{"compound": "Ru3Zn", "space_group": "I4/mmm", "method": "PBEsol", "softest optical mode frequency at q = 0 (negative if unstable) [cm^-1]": 120.6}
{"compound": "Cd3Mg2SeTe4", "space_group": "I-4m2", "method": "r2SCAN", "softest optical mode frequency at q = 0 (negative if unstable) [cm^-1]": 31.04}
{"compound": "Ca6Se8Zr", "space_group": "Fm-3m", "method": "PET-MAD-S 1.6 (machine-learned potential)", "softest optical mode frequency at q = 0 (negative if unstable) [cm^-1]": 77.93}
{"compound": "Pt4Ti3", "space_group": "I4/mmm", "method": "HSE06", "softest optical mode frequency at q = 0 (negative if unstable) [cm^-1]": 66.04}
{"compound": "1T-SiTe2", "system": "uniaxial strain ε = +1% along [11-20]", "method": "r²SCAN+D3(BJ)", "softest optical mode frequency at q = 0 (negative if unstable) [cm^-1]": 80.99}
{"compound": "hcp Ir", "space_group": "P63/mmc", "method": "PET-OMat-S (machine-learned potential)", "softest optical mode frequency at q = 0 (negative if unstable) [cm^-1]": 108.5}
{"compound": "Ag3In2GaTe6", "space_group": "C2", "method": "PBEsol", "softest optical mode frequency at q = 0 (negative if unstable) [cm^-1]": 31.30}
{"compound": "Mn5Ni", "space_group": "P-62m", "method": "MACE-MPA-0 (machine-learned potential)", "softest optical mode frequency at q = 0 (negative if unstable) [cm^-1]": 117.7}